Compound; Space group; Functional; Result
KZr4S8; R-3m; r2SCAN+rVV10; "minimum zirconium–sulfur bond distance d_min 2.57 angstrom; minimum potassium–sulfur bond distance d_min 3.16 angstrom"
K3La3PaS8; R-3m; r2SCAN+rVV10; "minimum protactinium–sulfur bond distance d_min 2.75 angstrom; minimum lanthanum–sulfur bond distance d_min 2.89 angstrom; minimum potassium–sulfur bond distance d_min 3.23 angstrom"
La2Fe17C2; C2/m; r2SCAN; "minimum iron–carbon bond distance d_min 1.89 angstrom; shortest Fe–Fe distance 2.40 angstrom; minimum lanthanum–carbon bond distance d_min 2.63 angstrom"
Nb2Ru5GaB2; P4/mbm; r2SCAN; "minimum ruthenium–boron bond distance d_min 2.16 angstrom; minimum ruthenium–gallium bond distance d_min 2.57 angstrom; minimum niobium–boron bond distance d_min 2.60 angstrom"
Cs3SrPu2O9; Cm; r2SCAN; "minimum plutonium–oxygen bond distance d_min 1.90 angstrom; minimum strontium–oxygen bond distance d_min 2.43 angstrom; minimum cesium–oxygen bond distance d_min 3.08 angstrom"
sulvanite Cu3NbTe4; P-43m; r2SCAN+rVV10; "minimum copper–tellurium bond distance d_min 2.59 angstrom; minimum niobium–tellurium bond distance d_min 2.65 angstrom"
Sr2ZnReO6; P21/c; r2SCAN; "minimum rhenium–oxygen bond distance d_min 1.87 angstrom; minimum zinc–oxygen bond distance d_min 2.06 angstrom; minimum strontium–oxygen bond distance d_min 2.54 angstrom"
K2BaPuO4; P2/m; r2SCAN; "minimum plutonium–oxygen bond distance d_min 2.15 angstrom; minimum barium–oxygen bond distance d_min 2.63 angstrom; minimum potassium–oxygen bond distance d_min 2.73 angstrom"
K4Ni3F10; I4/mmm; r2SCAN+U; "minimum nickel–fluorine bond distance d_min 1.99 angstrom; minimum potassium–fluorine bond distance d_min 2.62 angstrom"
TiPt7Ge2; I4/mmm; r2SCAN; "minimum platinum–germanium bond distance d_min 2.52 angstrom; shortest Pt–Pt distance 2.77 angstrom; minimum titanium–platinum bond distance d_min 2.77 angstrom"
Ba2CuZrSe5; Cmc21; r2SCAN+rVV10; "minimum copper–selenium bond distance d_min 2.37 angstrom; minimum zirconium–selenium bond distance d_min 2.65 angstrom; minimum barium–selenium bond distance d_min 3.15 angstrom"
Hf4Ni3As8; P-4m2; r2SCAN; "minimum nickel–arsenic bond distance d_min 2.27 angstrom; shortest As–As distance 2.69 angstrom; minimum hafnium–arsenic bond distance d_min 2.83 angstrom"
Mg2Ni2In; C2/c; r2SCAN; "shortest Ni–Ni distance 2.29 angstrom; minimum nickel–indium bond distance d_min 2.53 angstrom; minimum magnesium–nickel bond distance d_min 2.71 angstrom"
AgSn2Se4; Fd-3m; r2SCAN+rVV10; "minimum silver–selenium bond distance d_min 2.58 angstrom; minimum tin–selenium bond distance d_min 2.78 angstrom"
Mg2Am3Sb3O14; R-3m; r2SCAN; "minimum antimony–oxygen bond distance d_min 1.94 angstrom; minimum magnesium–oxygen bond distance d_min 1.99 angstrom; minimum americium–oxygen bond distance d_min 2.33 angstrom"
SrFe4O8; P-1; r2SCAN+U; "minimum iron–oxygen bond distance d_min 1.83 angstrom; minimum strontium–oxygen bond distance d_min 2.54 angstrom"